Calculated properties

Task: estimate the r2SCAN+rVV10 result for UBi3Tl3S8 [No. 166].
Answer: m_e* 0.24 m0

Task: estimate the r2SCAN result for Zr6O11 [Pmm2].
Answer: formation enthalpy -3.56 eV/atom

Task: estimate the r2SCAN result for Y5Pd2In [I4/mcm].
Answer: ħω_p 2.11 eV, rms band velocity at the Fermi level 2.17 ×10⁵ m/s, bulk resistivity × electron mean free path 26.5 ×10⁻¹⁶ Ω m², lowest Drude plasma frequency 2.07 eV, ω_p,max 2.20 eV and ρλ product along the best axis 25.0 ×10⁻¹⁶ Ω m²

Task: estimate the r2SCAN+rVV10 result for the (0001) face of Pt3Na2Sb2O12 [No. 2].
Answer: surface ionization potential 6.49 eV

Task: estimate the r2SCAN result for Zn4CaSr [No. 216].
Answer: Fermi-level density of states 0.58 per eV per atom

Task: estimate the r2SCAN+U result for MnGe2O6 [P42/mnm].
Answer: compression modulus 251 GPa

Task: estimate the r2SCAN+rVV10 result for Mg2BO3F [No. 62].
Answer: compression modulus 135 GPa

Task: estimate the HSE06 result for NpTl3O6 [No. 225].
Answer: computed band-gap energy 1.53 eV